First-principles data

| Formula | Symmetry | Case | Functional | Surface electron affinity (EA) [eV] |
|---|---|---|---|---|
| Ga4GeS7 (010) surface | Pc | top layer GaS, then Ge, from the bulk band edges | r2SCAN meta-GGA | 3.55 |
| kröhnkite (Na2Cu(SO4)2·2H2O) | - | (010) surface, top layer H, then O, from the bulk band edges | r2SCAN meta-GGA | 4.91 |
| SrCuF4 | I4/mcm | (112) surface, ending in F over 2 F, F and Sr2Cu2, from the bulk band edges | HSE06 hybrid DFT | 3.28 |
| Mg3Sn2O7 | Cmc21 | (110) surface, ending in O over Mg, from the bulk band edges | HSE06 hybrid DFT | 3.83 |
| yttrium scandium oxide (YScO4) | Cm | (010) surface, 5.3 Å film | HISS | 1.16 |
| Cu4P3Se4 (011) surface | P-1 | top layer Se, then Cu, from the bulk band edges | HSE06 hybrid DFT | 3.66 |
| K2NiZr2F12·6H2O (100) surface | P21/c | top layer F, then H, from the bulk band edges | r²SCAN+U | 1.89 |
| gadolinium niobium oxide (Gd3NbO7) | P-1 | (010) surface, top layer half a layer of O, then 2 O, 2 Gd, 2 Gd, 2 O, 2 O and 2 O, from the bulk band edges | r2SCAN meta-GGA | 2.59 |